First-principles data

Formula  Symmetry  Method  Result
TiFe<sub>3</sub>B<sub>4</sub>  Cmcm, #63  DFT-PBE  cell volume V 275.5 Å³; number of atoms in the cell 32
Fe<sub>2</sub>Pd<sub>7</sub>  P-31m, #162  MACE-MPA-0 (machine-learned potential)  cell volume V (Z = 1) 133.9 Å³; volume per atom 14.88 Å³
wurtzite InP  P6<sub>3</sub>mc, #186  rVV10  cell volume V 107.0 Å³; number of atoms in the cell 4
BaPbHgF<sub>6</sub>  P-6, #174  DFT-r2SCAN  cell volume V (Z = 1) 136.0 Å³; volume per atom 15.11 Å³